Computed values

Y3PtZn3Ge2 (P-62m) by r2SCAN meta-GGA -> ΔE_f -0.89 eV atom⁻¹
CaRh3Sn2 (P6mm) by DFT-LDA (remark: doubtful: it includes the strain energy of another functional's geometry) -> ΔE_f -0.57 eV atom⁻¹
Lu2SeS2 (Immm) by HSE06+D3 -> ΔE_f -2.22 eV atom⁻¹
Ca2Sc3GaB4O14 (R3) by HSE06 hybrid DFT (remark: doubtful: it includes the strain energy of another functional's geometry) -> ΔE_f -2.98 eV atom⁻¹
Hg2Zn3S3Te2 (R3m) by r2SCAN meta-GGA -> ΔE_f -0.49 eV atom⁻¹
RhPtZn (Pm) by r2SCAN meta-GGA -> ΔE_f -0.36 eV atom⁻¹
Y6CoZn (I4/mmm) by r2SCAN meta-GGA -> ΔE_f -0.08 eV atom⁻¹
Sc2Ni3Pt (R-3m) by DFT (PBEsol) -> ΔE_f -0.71 eV atom⁻¹
Rb4CaZn3F12 (Im-3m) by r2SCAN meta-GGA -> ΔE_f -3.04 eV atom⁻¹
NaMgSb (P4/nmm) by PET-OMat-S+D3(BJ) (machine-learned potential) -> ΔE_f -0.50 eV atom⁻¹
ZrTl3Cd3 (R-3m), (1+1) SL by r2SCAN+rVV10+SOC (remark: doubtful: it includes the strain energy of another functional's geometry) -> ΔE_f -0.03 eV atom⁻¹
InAlSe2 (P4/mmm) by HSE06 hybrid DFT (remark: doubtful: it includes the strain energy of another functional's geometry) -> ΔE_f -0.40 eV atom⁻¹